DFT results

Within r²SCAN, Rb2KCdF6 (space group P21/c) is found to have an orbital-resolved DOS at EF for Cd 4d (eV⁻¹ per Cd atom) of 1.61 and an orbital-resolved DOS at EF for F 2p (eV⁻¹ per F atom) of 1.15. Within r²SCAN, PdPt3Ga2 (space group Pmc21) is found to have an orbital-resolved DOS at EF for Pd 4d (eV⁻¹ per Pd atom) of 0.37, an orbital-resolved DOS at EF for Pt 5d (eV⁻¹ per Pt atom) of 0.37, an orbital-resolved DOS at EF for Ga 4s (eV⁻¹ per Ga atom) of 0.071 and an orbital-resolved DOS at EF for Ga 4p (eV⁻¹ per Ga atom) of 0.29. Y2NiAg (space group Amm2) was studied in r²SCAN, where its orbital-resolved DOS at EF for Y 4d (eV⁻¹ per Y atom) equals 0.75, its orbital-resolved DOS at EF for Ni 3d (eV⁻¹ per Ni atom) equals 0.26 and its orbital-resolved DOS at EF for Ag 4d (eV⁻¹ per Ag atom) equals 0.035. Within r²SCAN, MgRuCuGa (space group F-43m) is found to have an orbital-resolved DOS at EF for Ru 4d (eV⁻¹ per Ru atom) of 0.83, an orbital-resolved DOS at EF for Cu 3d (eV⁻¹ per Cu atom) of 0.14, an orbital-resolved DOS at EF for Ga 4s (eV⁻¹ per Ga atom) of 0.034 and an orbital-resolved DOS at EF for Ga 4p (eV⁻¹ per Ga atom) of 0.35. Ni2IrPt3 (space group Cmmm) was studied in r²SCAN, where its orbital-resolved DOS at EF for Ni 3d (eV⁻¹ per Ni atom) equals 1.20, its orbital-resolved DOS at EF for Ir 5d (eV⁻¹ per Ir atom) equals 1.63 and its orbital-resolved DOS at EF for Pt 5d (eV⁻¹ per Pt atom) equals 0.76. V6W3Mo (space group P21/m) was studied in r²SCAN, where its orbital-resolved DOS at EF for V 3d (eV⁻¹ per V atom) equals 0.90, its orbital-resolved DOS at EF for W 5d (eV⁻¹ per W atom) equals 0.51 and its orbital-resolved DOS at EF for Mo 4d (eV⁻¹ per Mo atom) equals 0.43. Pd6Ag2Sn (space group C2/m) was studied in r²SCAN, where its orbital-resolved DOS at EF for Pd 4d (eV⁻¹ per Pd atom) equals 0.32, its orbital-resolved DOS at EF for Ag 4d (eV⁻¹ per Ag atom) equals 0.056, its orbital-resolved DOS at EF for Sn 5s (eV⁻¹ per Sn atom) equals 0.065 and its orbital-resolved DOS at EF for Sn 5p (eV⁻¹ per Sn atom) equals 0.41. Within r²SCAN, La2FeNiSi4 (space group Amm2) is found to have an orbital-resolved DOS at EF for La 5d (eV⁻¹ per La atom) of 0.64, an orbital-resolved DOS at EF for La 4f (eV⁻¹ per La atom) of 0.078, an orbital-resolved DOS at EF for Fe 3d (eV⁻¹ per Fe atom) of 1.07, an orbital-resolved DOS at EF for Ni 3d (eV⁻¹ per Ni atom) of 0.52 and an orbital-resolved DOS at EF for Si 3p (eV⁻¹ per Si atom) of 0.22.